Compound  Symmetry  Functional  Result
GaAlIn2Te3Se  Cm  DFT-LDA  volume of the unit cell 448.8 Å³; number of atoms in the cell 16
MoNbCN  R3m  PET-MAD-S 1.6 (machine-learned potential)  volume of the unit cell (hexagonal axes, 12 atoms) 129.9 Å³; volume per atom 10.83 Å³